Calculated properties

Ni3Rb2Se4 in Fddd by r2SCAN meta-GGA → zz component of the Rb electric-field-gradient tensor in its principal axis system -2.60 ×10²¹ V/m², η of the EFG at Rb 0.82, Rb NQCC (absolute value) 8.39 MHz, max. NQR freq. (Rb) 4.64 MHz, zz component of the Se electric-field-gradient tensor in its principal axis system -2.85 ×10²¹ V/m², η of the EFG at Se 0.59
C14H13NOS in P21 by r²SCAN+rVV10 → average net Bader charge per C atom 0.12 e, average net Bader charge per H atom 0.06 e, average net Bader charge per O atom -1.06 e, average net Bader charge per N atom -1.32 e, average net Bader charge per S atom -0.01 e